Calculated properties

## BiSn2Al2Na3 (space group Cmc2_1)
r²SCAN+rVV10 results
total spin moment: 0.00 μB/formula unit

## GaZnSr (space group P-6m2)
r2SCAN results
total spin moment: 0.00 μB/formula unit

## ZrBaB2O6 (space group Pmn2_1)
r2SCAN results
total spin moment: 0.00 μB/formula unit

## Na2Ge3P3 (space group C2/m)
r2SCAN results
total spin moment: 0.00 μB/formula unit

## Sn15TcGe31Si16O (space group P1)
r2SCAN results
remark: the magnetic order is undecided
total spin moment: 3.00 μB/formula unit

## TaCuS2 (space group P-3m1)
r2SCAN results
total spin moment: 0.00 μB/formula unit

## Fe2Li7O2Cl9 (space group Immm)
r²SCAN+U+rVV10 results
total spin moment: 0.00 μB/formula unit

## FeSi (space group F-43m)
PBEsol results
remark: another spin order may be lower
total spin moment: 0.95 μB/formula unit

## CdRb4Br6 (space group R-3c)
r²SCAN+rVV10 results
total spin moment: 0.00 μB/formula unit

## ScLuTm2O6 (space group R3)
r2SCAN results
remark: 4f moments left out
total spin moment: 0.00 μB/formula unit

## CoNaKO2 (space group Cccm)
r2SCAN results
total spin moment: 0.00 μB/formula unit

## GaNiRhMn (space group F-43m)
r²SCAN+rVV10 results
total spin moment: 4.98 μB/formula unit